Computed values

formula & space group & system & theory & remark & surface energy [J/m2] \\
\hline
AlFe2Mo & Fm-3m & (110) surface plane, 6.1 Å thick film & r2SCAN meta-GGA & not the ground state; doubtful: it includes the strain energy of another functional's geometry & 2.51 \\
Al5FeZr3 & P-3m1 & (01-12) surface plane & r2SCAN meta-GGA & - & 2.00 \\
LaNi2Al3 & P6/mmm & (11-20) surface, no spin & r2SCAN meta-GGA & - & 1.51 \\
Al5RhPa & P4/mmm & (111) surface plane & r2SCAN meta-GGA & - & 1.81 \\
GaCo3Fe2 & P-3m1 & (11-20) surface plane & r2SCAN meta-GGA & - & 2.43 \\
Nb8InLi3O22 & P1 & (1-22) surface plane & r2SCAN meta-GGA & - & 0.83 \\
V2P (divanadium phosphide) & Pnnm & (100) surface plane & r2SCAN meta-GGA & - & 2.11 \\
Cu3Ti2 & P4/nmm & (101) surface plane & r2SCAN+rVV10 & - & 2.60 \\
Sr7CdGa16Te16Se16 & P2 & (101) surface & r2SCAN meta-GGA & - & 0.21 \\
YPd4AgHg & I-4m2 & (001) surface & r2SCAN meta-GGA & - & 1.18 \\
Ga2MgGeN4 & Pmn21 & (210) surface plane & r2SCAN meta-GGA & - & 1.89 \\
Pb4Pt3Pd & P21/m & (102) surface plane & r2SCAN meta-GGA & - & 0.65 \\
ZnBe2P2 & P-4m2 & (112) surface plane & r2SCAN meta-GGA & - & 0.67 \\
PbBF4Cl & Pmn21 & (101) surface plane & r2SCAN+rVV10 & - & 0.39 \\
Ba3SiO5 (tribarium silicate) & I4/mcm & (112) surface plane & r2SCAN meta-GGA & - & 0.78 \\
Co6FeMn5 & Cmmm & (150) surface plane & r2SCAN meta-GGA & - & 2.34 \\
SrAgSeF & P4/nmm & (101) surface, ending in Se over AgF & r2SCAN meta-GGA & - & 0.68 \\
SnPb3Te4 & Pm-3m & (210) surface plane & r2SCAN+rVV10 & - & 0.41 \\
GaSc3C & Pm-3m & (110) surface plane, terminated by half a plane of Sc over ScGaC & r2SCAN meta-GGA & - & 1.73 \\
Mg6Pd3Sn & C2/c & (11-2) surface & r2SCAN meta-GGA & - & 0.90 \\
Bi3SbTe6 & P21/m & (10-1) surface, ending in Te over Bi & r2SCAN+rVV10 & - & 0.30 \\
NaCaMn2H2P3O12 & C2/c & (010) surface plane, terminated by Na over half a plane of H4O4 and 2 O & r2SCAN+U & - & 0.63 \\
AlGaBa & P4/nmm & (100) surface plane, 6.7 Å thick film & HSE06 hybrid DFT & doubtful: it includes the strain energy of another functional's geometry & 0.72 \\
enargite-type copper selenophosphate & - & (100) surface plane & r2SCAN meta-GGA & may be polar & 0.32 \\